Fe$_{8}$O$_{9}$(OH)$_{6}$ (C2, No. 5) was studied in r²SCAN+U+rVV10, where its calculated smallest direct gap equals 2.40 eV.
Within r²SCAN, V$_{3}$Mn (Pm$\bar{3}$n, No. 223) is found to have an intensity reflection coefficient at 450 nm of 54 %, an intensity reflection coefficient at 550 nm of 63 %, an intensity reflection coefficient at 633 nm of 67 % and an intensity reflection coefficient at 650 nm of 67 %.